Computed values

DD-RSH-CAM gives the point defect In<sub>Zr</sub> in ordered Hf<sub>0.5</sub>Zr<sub>0.5</sub>O<sub>2</sub> in No. 65 (remark: further charges may be stable) a zero phonon line (electron capture at charge 0) of 5.04 eV, a relaxation energy (electron capture at charge 0) of 1.59 eV, a mean phonon energy (electron capture at charge 0) of 47 meV, a lower bound on the Huang Rhys factor (electron capture at charge 0) of 33.7, a classical barrier to nonradiative capture (electron capture at charge 0) of 1.87 eV and an emission peak if radiative (electron capture at charge 0) of 3.45 eV.